{"formula": "tetragonal BaHfN2", "sg": "P4/nmm", "case": "bands: hse06, direction: fastest, kelvin: 300, field: 100, length: 50, screening: 0.0295", "xc": "ensemble Monte Carlo (on r²SCAN's valleys corrected by HSE06, with an input set by hand)", "remark": "with an input chosen by hand", "electron peak velocity v_peak [10⁷ cm/s]": 1.80, "field E at which electron vd reaches 90% of v_max [kV/cm]": 75, "electric field at peak electron drift velocity [kV/cm]": 130, "electron velocity roll-off from the peak field Ep to 2E_p [%]": 20, "v_drift (electrons, F = 100 kV/cm) [10⁷ cm/s]": 1.76, "average electron energy at 100 kV/cm [eV]": 0.133}
{"formula": "orthorhombic ZnAlAsSe", "sg": "Pmn21", "case": "bands: hse06, direction: fastest, kelvin: 300, field: 100, length: 50, height: 0.28", "xc": "ensemble Monte Carlo (on r²SCAN's valleys corrected by HSE06, with an input set by hand)", "remark": "with an input chosen by hand", "electron peak velocity v_peak [10⁷ cm/s]": 1.46, "field E at which electron vd reaches 90% of v_max [kV/cm]": 16, "electron velocity roll-off from the peak field Ep to 2E_p [%]": 15, "v_drift (electrons, F = 100 kV/cm) [10⁷ cm/s]": 1.10, "average electron energy at 100 kV/cm [eV]": 0.496, "transient electron drift velocity averaged over the initial 50 nm at 100 kV/cm [10⁷ cm/s]": 3.11}
{"formula": "trigonal SrZn2P2", "sg": "P-3m1", "xc": "ensemble Monte Carlo (on r²SCAN's valleys corrected by HSE06)", "electron peak velocity v_peak [10⁷ cm/s]": 1.19, "field E at which electron vd reaches 90% of v_max [kV/cm]": 87, "electron mobility parallel to the electric field (Monte Carlo) [cm2/V·s]": 200, "average electron energy at 100 kV/cm [eV]": 0.148, "transient electron drift velocity averaged over the initial 50 nm at 100 kV/cm [10⁷ cm/s]": 1.16, "v_drift (electrons, F = 100 kV/cm) [10⁷ cm/s]": 1.14}